CrB-type manganese monoboride was studied in r²SCAN, where its cell volume V equals 66.72 Å³ and its number of formula units Z equals 4.
Within r²SCAN, orthorhombic YCuS2 (yttrium copper sulfide) in Pnma, #62 is found to have a unit cell volume of 331.7 Å³ and a number of formula units Z of 4.
Within r2SCAN+rVV10, monoclinic Ba-Bi compound BaBi2 in P2_1/m, #11 is found to have a volume of the unit cell (Z = 2) of 224.9 Å³.
Hg4SSeTe2 in P3m1 was studied in SevenNet-l3i5 (machine-learned potential), where its unit cell volume equals 263.6 Å³, its number of atoms in the cell equals 8 and its volume per atom equals 32.95 Å³.
tetragonal Ag2CdSiSe4 in I-42m, #121 was studied in r2SCAN+rVV10, where its volume of the conventional unit cell equals 404.6 Å³ and its number of atoms in the cell equals 16.
Within PET-OMat-S (machine-learned potential), A15 Nb3Pb in Pm-3n, #223 is found to have a cell volume V of 156.0 Å³ and a number of atoms in the cell of 8.
Within MS-B86bl, monoclinic CaMgScWO6 in Cm, #8 is found to have a conventional cell volume of 238.6 Å³, a number of formula units Z of 2 and a volume per atom of 11.93 Å³.
Ca11AlSb9 in Iba2 was studied in r2SCAN+rVV10, where its unit cell volume (84 atoms) equals 2451 Å³.
Within MACE-MPA-0 (machine-learned potential), monoclinic Nb-Ru compound Nb2Ru in C2/m, #12 is found to have a unit cell volume (Z = 2) of 99.66 Å³.
orthorhombic GaSH in Amm2, #38 was studied in rev-vdW-DF2, where its unit cell volume equals 115.2 Å³ and its number of atoms in the cell equals 6.
Within HSE06, tetragonal CsCuF4 (cesium copper fluoride) in I4/mcm, #140 is found to have a cell volume (Z = 4) of 500.9 Å³.
Within r²SCAN, cubic Ni-Zn compound Ni3Zn in Pm-3m, #221 is found to have a conventional cell volume (Z = 1) of 44.08 Å³.
m-zirconia was studied in PET-OMAD-S (machine-learned potential), where its unit-cell volume equals 139.3 Å³, its number of formula units Z equals 4 and its volume per atom equals 11.61 Å³.
K2Nd2Sb2O in I4/mmm was studied in r²SCAN, where its conventional cell volume equals 445.9 Å³ and its number of formula units Z equals 2.
diamond cubic tin was studied in LDA, where its unit cell volume (8 atoms) equals 271.3 Å³.
monoclinic PbSiGe2 in P2, #3 was studied in LDA, where its volume of the conventional unit cell equals 82.09 Å³ and its number of atoms in the cell equals 4.
Within HSE06, rhombohedral KYTe2 (potassium yttrium telluride) in R-3m, #166 is found to have a conventional cell volume (hexagonal axes) of 427.9 Å³ and a number of formula units Z of 3.
Na4OI2 in I4/mmm was studied in r²SCAN, where its unit-cell volume equals 343.3 Å³, its number of atoms in the cell equals 14 and its volume per atom equals 24.52 Å³.
MgPtGa in I4mm was studied in GGA-PBEsol, where its unit cell volume (Z = 2) equals 93.78 Å³ and its volume per atom equals 15.63 Å³.
Within rVV10, triclinic HfZrTiTeSe5 in P1, #1 is found to have a volume of the unit cell (Z = 1) of 233.0 Å³.
rhombohedral MgNiO2 (magnesium nickel oxide) in R-3m, #166 was studied in PET-OMat-S (machine-learned potential), where its unit cell volume (hexagonal axes) equals 113.9 Å³ and its number of atoms in the cell equals 12.
hexagonal Ca2MgO3 (calcium magnesium oxide) in P6_3/mmc, #194 was studied in r²SCAN, where its conventional cell volume (Z = 2) equals 146.0 Å³ and its volume per atom equals 12.17 Å³.
Within GGA-PBEsol, trigonal RuCoPbO6 (ruthenium cobalt lead oxide) in P312, #149 is found to have a volume of the conventional unit cell of 107.6 Å³ and a number of atoms in the cell of 9.
orthorhombic MgB2C2 in Pnnm, #58 was studied in r²SCAN, where its unit cell volume equals 74.40 Å³ and its number of atoms in the cell equals 10.